{"formula": "RhPTe", "sg": "P213", "xc": "DFT-r2SCAN", "lowest q = 0 optical phonon frequency ν_opt (minus sign if imaginary) [cm-1]": 115.2, "average linear thermal expansion coefficient at 300 K [ppm/K]": 6.938, "heat-capacity-weighted average of the mode Grüneisen parameters at 300 K": 1.471, "C_p at 300 K [J/(mol K)]": 67.89, "S at 298.15 K [J/(mol K)]": 79.83}
{"formula": "Sc2BiSbO8", "sg": "Cmmm, No. 65", "xc": "DFT-PBEsol", "lowest q = 0 optical phonon frequency ν_opt (minus sign if imaginary) [cm-1]": 103.4, "average linear thermal expansion coefficient at 300 K [ppm/K]": 4.193, "heat-capacity-weighted average of the mode Grüneisen parameters at 300 K": 0.825, "C_p at 300 K [J/(mol K)]": 230.2, "S at 298.15 K [J/(mol K)]": 220.0}